Calculations on the (10-14) surface of CrTiN2 (space group R-3m) with r2SCAN (remark: on (10−14), next to Cr) yield a r2SCAN H₂* dissociation barrier of 1.26 eV, a r2SCAN activation energy for H₂ dissociation from the gas phase of 1.125 eV, a r²SCAN co-adsorption energy of adjacent H₂ fragments of 0.16 eV and an ETS for H₂ dissociation in r2SCAN of 1.12 eV.